First-principles data

Compound & Space group & Theory & Result \\
\hline
orthorhombic SnBaSeTe & No. 25 & r2SCAN & conventional cell volume 150.7 Å³; number of formula units Z 1 \\
orthorhombic CrB$_2$ & No. 59 & r2SCAN & conventional cell volume (Z = 2) 48.48 Å³; volume per atom 8.080 Å³ \\
tetragonal BaSiN$_2$ & No. 122 & PET-MAD-S 1.6 (machine-learned potential) & conventional cell volume (16 atoms) 229.6 Å³; volume per atom 14.35 Å³ \\
BaMg2In2 & I4/mmm & r2SCAN & conventional cell volume (Z = 2) 299.2 Å³; volume per atom 29.92 Å³ \\
CaMnTe2 & C2/m & SevenNet-l3i5 (machine-learned potential) & conventional cell volume 231.8 Å³; number of formula units Z 2; volume per atom 28.98 Å³ \\
rhombohedral Nb$_5$C$_2$N$_3$ & No. 166 & r2SCAN & conventional cell volume (hexagonal axes) 329.5 Å³; number of formula units Z 3; volume per atom 10.98 Å³ \\
orthorhombic CoY$_3$O$_6$ & No. 36 & HSE06 & conventional cell volume 528.4 Å³; number of formula units Z 4; volume per atom 13.21 Å³ \\
TlI & Fm-3m & revPBE & conventional cell volume (8 atoms) 395.1 Å³ \\
orthorhombic VTiGe$_2$Si$_2$ & No. 22 & PBEsol & conventional cell volume (Z = 4) 334.6 Å³ \\
tetragonal ZnLi$_2$GeO$_4$ & No. 121 & SevenNet-l3i5 (machine-learned potential) & conventional cell volume 178.9 Å³; number of formula units Z 2 \\
PdAuSn8 & C222 & PBE & conventional cell volume 509.5 Å³; number of atoms in the cell 20; volume per atom 25.47 Å³ \\
orthorhombic Pb$_2$SSe & No. 25 & PET-OMAD-S (machine-learned potential) & conventional cell volume 108.5 Å³; number of formula units Z 1 \\
orthorhombic GaScMg & No. 62 & r2SCAN & conventional cell volume (12 atoms) 240.1 Å³ \\
orthorhombic CrOF & No. 31 & r2SCAN+rVV10 & conventional cell volume (Z = 2) 62.16 Å³ \\
orthorhombic Ti$_3$HfSi$_2$Ge$_2$ & No. 25 & PET-OMAD-S (machine-learned potential) & conventional cell volume 125.7 Å³; number of formula units Z 1; volume per atom 15.71 Å³ \\
orthorhombic In$_4$PAs$_2$Sb & No. 38 & GFN1-xTB (tight binding) & conventional cell volume 932.9 Å³; number of formula units Z 4 \\